First-principles data

| formula | space group | system | theory | remark | result |
|---|---|---|---|---|---|
| tungsten aluminium boride MAB phase | - | - | r2SCAN | - | dimensionless electron–phonon coupling λ_el-ph 0.250; electronic mean free path at T = 300 K 12.53 nm |
| cubic BaSrMg | F-43m, no. 216 | - | r2SCAN | doubtful: two programs disagree under PBEsol | dimensionless electron–phonon coupling λ_el-ph 0.579 |
| Ru7Cu | Fm-3m | - | r2SCAN | - | dimensionless electron–phonon coupling λ_el-ph 1.098; electronic mean free path at T = 300 K 2.252 nm |
| orthorhombic W4C3 | Cmmm, no. 65 | constrained to the V4C3 lattice | r2SCAN | - | dimensionless electron–phonon coupling λ_el-ph 0.725; electronic mean free path at T = 300 K 4.581 nm |